CuAgHgI₄ (I4̄)
functional: HISS
harmonic mean of the directional hole effective masses: 0.537 m_0
Hill-averaged shear modulus GH: 6.97 GPa
VRH Young's modulus: 17.72 GPa
highest phonon frequency at q = 0 for the cell used in the calculation: 130.5 cm⁻¹
mixing enthalpy with respect to I4̄2m Ag₂HgI₄ and I4̄2m Cu₂HgI₄: 0.143 meV/atom
Hill-averaged Poisson ratio: 0.271

orthorhombic V₂O₅ (Pmmn), shear strain of +3% between the [001] and [010] directions
functional: GGA-PBEsol
harmonic mean of the directional hole effective masses: 2.913 m_0
strain energy: 1.181 meV/atom
shear stress: 0.996 GPa

C₁₂F₈N₄O₂ (C2/m)
functional: rVV10
remark: doubtful
harmonic mean of the directional hole effective masses: 4.269 m_0

Ba₈P₄SO (C2/m)
functional: SG4
remark: doubtful
harmonic mean of the directional hole effective masses: 0.665 m_0

B₄PAsSb₂ (Pmm2)
functional: r2SCAN+D4
harmonic mean of the directional hole effective masses: 0.225 m_0

ZnGeTeO₆ (P312)
functional: r²SCAN
harmonic mean of the directional hole effective masses: 3.320 m_0

Na₂SrPbBr₆ (R3)
functional: TASK
remark: doubtful
harmonic mean of the directional hole effective masses: 3.128 m_0

Zn₂HgS₂Te (I4̄m2)
functional: AM05
harmonic mean of the directional hole effective masses: 0.167 m_0

RbRhS₂ (P3̄m1)
functional: vdW-DF-cx
harmonic mean of the directional hole effective masses: 1.251 m_0

Mg2Cd3SeS4 (Cm)
functional: r²SCAN
harmonic mean of the directional hole effective masses: 0.521 m_0
Hill-averaged shear modulus GH: 18.00 GPa
VRH Young's modulus: 48.93 GPa
highest phonon frequency at q = 0 for the cell used in the calculation: 348.2 cm⁻¹
mixing enthalpy with respect to Cm Mg₂Cd₃Se₅ and Cm Mg₂Cd₃S₅: 10.03 meV/atom
Hill-averaged Poisson ratio: 0.359

Mg4SO3 (Amm2)
functional: SCAN+rVV10
remark: doubtful
harmonic mean of the directional hole effective masses: 0.775 m_0

TiS₂ (I4̄2d)
functional: WC
remark: doubtful
harmonic mean of the directional hole effective masses: 2.536 m_0

MgV2Cl6 (C2/m), sheet, 2 layers
functional: LDA
remark: not the ground state; doubtful
harmonic mean of the directional hole effective masses: 3.685 m_0

Al7Sb5As2 (R3m), -1% biaxial strain in the (0001) plane
functional: r²SCAN
harmonic mean of the directional hole effective masses: 0.263 m_0
strain energy: 2.321 meV/atom
average in-plane stress (tensile positive): -1.361 GPa

C₆H₁₄Fe₂N₄O₄Se₂ (P1̄)
functional: mTASK
harmonic mean of the directional hole effective masses: 3.660 m_0

ordered MoS₀.₂₅Se₀.₇₅Te (Cm), shear strain of +3.6% between the [010] and [100] directions
functional: LDA
harmonic mean of the directional hole effective masses: 1.446 m_0
strain energy: 1.778 meV/atom
shear stress: 0.698 GPa

ordered Cd₀.₂₅Hg₀.₂₅Zn₀.₅S (R3m)
functional: EV93
harmonic mean of the directional hole effective masses: 0.508 m_0

Tl₂VSCl₅ (I4mm)
functional: GGA-PBEsol
harmonic mean of the directional hole effective masses: 0.606 m_0

AlRhF₆ (R3̄)
functional: r2SCAN+SOC
remark: doubtful
harmonic mean of the directional hole effective masses: 8.931 m_0

ZrTi₂SnS₈ (P3m1)
functional: r2SCAN-L
harmonic mean of the directional hole effective masses: 1.125 m_0

ordered Sn₀.₂₅Si₀.₇₅O₂ (Immm), -1.5% strain applied along the [100] axis
functional: GGA-PBEsol
harmonic mean of the directional hole effective masses: 1.343 m_0
strain energy: 3.347 meV/atom
axial stress under uniaxial loading (tensile positive): -7.843 GPa

SrCeN₂ (R3̄m)
functional: r²SCAN
harmonic mean of the directional hole effective masses: 0.912 m_0

ordered Y₂Hf₁.₅Zr₁.₅O₉ (Cm), at p = 2.5 GPa
functional: BEEF-vdW
harmonic mean of the directional hole effective masses: 1.398 m_0

open-framework Si (Si24)
functional: GFN1-xTB (tight binding)
harmonic mean of the directional hole effective masses: 0.451 m_0
measured: Si (Fd-3m): hole mass = 0.49 m_e (300 K)

Pb₃SeTe₂ (P3̄m1)
functional: GGA-PBEsol
remark: doubtful
harmonic mean of the directional hole effective masses: 0.117 m_0

NbV3O10 (P1)
functional: HSE
remark: doubtful
harmonic mean of the directional hole effective masses: 5.723 m_0

Tl6AsPO8 (P3)
functional: r²SCAN
harmonic mean of the directional hole effective masses: 1.306 m_0
mixing enthalpy with respect to P63 Tl₃PO₄ and P63 Tl₃AsO₄: 0.148 meV/atom

GaS (R3̄m), -1.2% strain applied along the [112̄0] axis
functional: rev-vdW-DF2
harmonic mean of the directional hole effective masses: 0.385 m_0
strain energy: 1.088 meV/atom
axial stress under uniaxial loading (tensile positive): -1.213 GPa

chalcopyrite CuAlTe₂, biaxially strained by -3% in the (001) plane
functional: r²SCAN
harmonic mean of the directional hole effective masses: 0.299 m_0
strain energy: 12.23 meV/atom
average in-plane stress (tensile positive): -2.397 GPa

ordered In₀.₂₅Ga₀.₇₅P₀.₅Sb₀.₅ (C2)
functional: r²SCAN
harmonic mean of the directional hole effective masses: 0.132 m_0

C₁₄H₁₄Cl₂ZnN₂O (P1̄), using the C₁₄H₁₄Cl₂HgN₂O cell parameters
functional: LDA
remark: doubtful
harmonic mean of the directional hole effective masses: 2.342 m_0

Cd₃In₃P₃SeS₂ (Cm)
functional: r2SCAN+D3(BJ)-ATM
harmonic mean of the directional hole effective masses: 0.207 m_0
highest phonon frequency at q = 0 for the cell used in the calculation: 352.6 cm⁻¹
mixing enthalpy with respect to R3m CdInPS and R3m CdInPSe: -0.156 meV/atom